DFT results

| Compound | Symmetry | Method | ΔH_f [eV/atom] |
|---|---|---|---|
| Fe2Mo2Y | I4/mmm, No. 139 | r2SCAN | 0.27 |
| Nb5Mg2O9 | P4/mmm, No. 123 | r2SCAN | -2.29 |
| TiCoBiLa2N3 | P4/nmm, No. 129 | PBEsol | -1.20 |
| Ca4SSe2Te | P-4m2, No. 115 | r2SCAN | -1.96 |